First-principles data

At the PET-OMat-S (machine-learned potential) level, AlPO4 (No. 4) ((001)-plane biaxial strain: +2.4%, cell clamped out of plane) shows a strain-induced change in total energy of 1.170 meV atom⁻¹ and an average in-plane stress (σxx + σyy)/2 (tensile > 0) of 0.437 GPa.